tetragonal Ru5WTa2B2 (No. 127) by r2SCAN => D_calc 13.63 g cm⁻³, crystal binding energy relative to isolated atoms 7.23 eV per atom, DOS at E_F 0.23 per eV per atom
tetragonal TiBeNa2S4 (No. 82) by r2SCAN => D_calc 2.17 g cm⁻³, E_hull (compound itself excluded from the hull) 87 meV atom⁻¹, crystal binding energy relative to isolated atoms 4.15 eV per atom
rhombohedral V2Pb2BaO8 (No. 166) by r2SCAN => D_calc 6.73 g cm⁻³, E_hull (compound itself excluded from the hull) 11 meV atom⁻¹, crystal binding energy relative to isolated atoms 5.48 eV per atom
cubic Al2Sr3O5Te (No. 198) by r2SCAN => D_calc 4.10 g cm⁻³, E_hull (compound itself excluded from the hull) 50 meV atom⁻¹, crystal binding energy relative to isolated atoms 5.63 eV per atom
cubic Mn23Th6 (No. 225) by r2SCAN => D_calc 8.30 g cm⁻³, E_hull (compound itself excluded from the hull) -14 meV atom⁻¹, crystal binding energy relative to isolated atoms 3.83 eV per atom, DOS at E_F 0.56 per eV per atom
cubic Ni3Zr3Sb4 (No. 220) by r2SCAN => D_calc 8.28 g cm⁻³, crystal binding energy relative to isolated atoms 4.84 eV per atom
tetragonal SnAlNa (No. 129) by r2SCAN => D_calc 3.70 g cm⁻³, E_hull (compound itself excluded from the hull) -4 meV atom⁻¹, crystal binding energy relative to isolated atoms 2.82 eV per atom, DOS at E_F 0.21 per eV per atom
monoclinic TiFe2O5 (No. 9) by r2SCAN+U => D_calc 4.73 g cm⁻³, E_hull (compound itself excluded from the hull) 23 meV atom⁻¹; vs measured: TiFe2O5 (pseudobrookite, Cmcm): density = 4.36 g/cm³ (from X-ray cell)
tetragonal PtMg (No. 123) by r2SCAN => D_calc 11.79 g cm⁻³, E_hull (compound itself excluded from the hull) -99 meV atom⁻¹, crystal binding energy relative to isolated atoms 4.61 eV per atom, DOS at E_F 0.20 per eV per atom
rhombohedral ZnBiF6 (No. 148) by PBEsol => D_calc 4.75 g cm⁻³, DOS at E_F 0.20 per eV per atom
monoclinic KSb (No. 14) by r2SCAN+rVV10 => D_calc 3.56 g cm⁻³, E_hull (compound itself excluded from the hull) -42 meV atom⁻¹, crystal binding energy relative to isolated atoms 2.43 eV per atom; vs measured: density = 3.52 g/cm³ (X-ray)
monoclinic ThSeS (No. 11) by r2SCAN => D_calc 5.65 g cm⁻³, E_hull (compound itself excluded from the hull) 177 meV atom⁻¹, crystal binding energy relative to isolated atoms 5.86 eV per atom
orthorhombic VMg2BiO6 (No. 63) by r2SCAN => D_calc 5.07 g cm⁻³, E_hull (compound itself excluded from the hull) 6 meV atom⁻¹, crystal binding energy relative to isolated atoms 5.22 eV per atom; vs measured: density = 5.093 g/cm³ (single crystal, calculated from X-ray cell, single-crystal X-ray diffraction)
La3CI2 (C2/m) by r2SCAN+rVV10 => D_calc 6.39 g cm⁻³, E_hull (compound itself excluded from the hull) 70 meV atom⁻¹, crystal binding energy relative to isolated atoms 4.87 eV per atom, DOS at E_F 0.50 per eV per atom
monoclinic Cs2FeO5P (No. 9) by r2SCAN+U => D_calc 3.97 g cm⁻³, E_hull (compound itself excluded from the hull) 4 meV atom⁻¹
orthorhombic IrScH (No. 51) by r2SCAN => D_calc 10.99 g cm⁻³, DOS at E_F 0.28 per eV per atom
tetragonal Pt2ScB2C (No. 139) by r2SCAN => D_calc 10.48 g cm⁻³, crystal binding energy relative to isolated atoms 6.43 eV per atom, DOS at E_F 0.43 per eV per atom
rhombohedral HfNaON (No. 166) by r2SCAN => D_calc 7.67 g cm⁻³, crystal binding energy relative to isolated atoms 5.98 eV per atom
tetragonal TaZrSi (No. 139) by PBE => D_calc 9.10 g cm⁻³, crystal binding energy relative to isolated atoms 7.01 eV per atom, DOS at E_F 0.50 per eV per atom
orthorhombic Mo2Tl2O7 (No. 64) by r2SCAN+rVV10 => D_calc 6.16 g cm⁻³, E_hull (compound itself excluded from the hull) 25 meV atom⁻¹, crystal binding energy relative to isolated atoms 5.16 eV per atom
Ac3Cu3As4 (C2/m) by r2SCAN+rVV10 => D_calc 8.11 g cm⁻³, E_hull (compound itself excluded from the hull) 60 meV atom⁻¹, crystal binding energy relative to isolated atoms 4.65 eV per atom, DOS at E_F 0.05 per eV per atom
ilmenite-type TiNiO3 by r2SCAN+rVV10 => D_calc 5.17 g cm⁻³, E_hull (compound itself excluded from the hull) -13 meV atom⁻¹, crystal binding energy relative to isolated atoms 6.20 eV per atom; vs measured: density = 5 g/cm³ (hexagonal, 298 K)
orthorhombic RbGeBr3 (No. 33) by r2SCAN => D_calc 3.69 g cm⁻³, E_hull (compound itself excluded from the hull) -11 meV atom⁻¹, crystal binding energy relative to isolated atoms 2.92 eV per atom
rhombohedral ScKSeS (No. 166) by r2SCAN+rVV10 => D_calc 3.35 g cm⁻³, E_hull (compound itself excluded from the hull) 6 meV atom⁻¹, crystal binding energy relative to isolated atoms 4.70 eV per atom
tetragonal Ru2ThP2 (No. 139) by r2SCAN => D_calc 9.99 g cm⁻³, crystal binding energy relative to isolated atoms 6.14 eV per atom, DOS at E_F 0.488 per eV per atom
orthorhombic AlZnCuS3 (No. 20) by r2SCAN => D_calc 3.72 g cm⁻³, crystal binding energy relative to isolated atoms 3.94 eV per atom
monoclinic Be4MgO5 (No. 4) by r2SCAN => D_calc 3.05 g cm⁻³, crystal binding energy relative to isolated atoms 6.03 eV per atom
K2Li2SiO4 (P-1) by r2SCAN => D_calc 2.59 g cm⁻³, E_hull (compound itself excluded from the hull) -2 meV atom⁻¹, crystal binding energy relative to isolated atoms 4.74 eV per atom
rhombohedral KBe2BO3F2 (No. 155) by r2SCAN => D_calc 2.44 g cm⁻³, E_hull (compound itself excluded from the hull) -26 meV atom⁻¹, crystal binding energy relative to isolated atoms 5.81 eV per atom; vs measured: density = 2.4 g/cm³ (single crystal)
tetragonal Ir4PrB4 (No. 86) by PBE => D_calc 13.35 g cm⁻³, E_hull (compound itself excluded from the hull) -58 meV atom⁻¹, DOS at E_F 0.29 per eV per atom
monoclinic Ga2PtMn5O12 (No. 12) by PBEsol => D_calc 6.89 g cm⁻³, DOS at E_F 0.27 per eV per atom
cubic Co3Hf4As4 (No. 215), non-spin-polarized by r2SCAN => D_calc 10.85 g cm⁻³, crystal binding energy relative to isolated atoms 5.50 eV per atom, DOS at E_F 0.22 per eV per atom